{"formula": "hexagonal nickel(II) selenide", "xc": "PBEsol", "product of resistivity and electron mean free path in the ab plane [10⁻¹⁶ Ω m²]": 10.76, "c-axis resistivity–mean free path product [10⁻¹⁶ Ω m²]": 5.862, "VRH Poisson's ratio": 0.398, "vL (polycrystal) [km s⁻¹]": 4.794, "shear sound speed (polycrystalline) [km s⁻¹]": 1.970, "ΘD (elastic) [K]": 271.0}